| compound | symmetry | theory | result |
|---|---|---|---|
| FeB-type TiSi | #62 | rev-vdW-DF2 | unit cell volume 118.2 Å³; number of formula units Z 4; volume per atom 14.77 Å³ |
| Ga3SiCN3 | Pm | r2SCAN | unit cell volume 88.23 Å³; number of atoms in the cell 8 |
| ScHfSb | P4/nmm | revTPSS | unit-cell volume (Z = 2) 133.8 Å³; volume per atom 22.29 Å³ |
| orthorhombic BeAg2GeTe4 | #42 | PET-OMat-S (machine-learned potential) | cell volume V (Z = 4) 946.0 Å³ |
| monoclinic Sr5Se2S2Te | #8 | BEEF-vdW | cell volume V 636.7 Å³; number of atoms in the cell 20 |
| 3R-CuAlO2 | - | SevenNet-l3i5 (machine-learned potential) | volume of the unit cell (hexagonal axes, Z = 3) 122.7 Å³ |
| tetragonal Y2VSbO8 | #119 | r2SCAN | conventional cell volume (Z = 2) 336.1 Å³; volume per atom 14.00 Å³ |
| cubic PtF2 | #205 | BEEF-vdW | unit cell volume (Z = 4) 167.4 Å³ |